Q: What does DFT-r2SCAN give for SrMgCuSn2 (space group I-4m2)?
A: The volume is 25.0 Å³/atom.

Task: estimate the AM05 result for K2InLiTeSe (space group I212121) (remark: doubtful: it includes the strain energy of another functional's geometry).
Answer: formation energy -0.74 eV/atom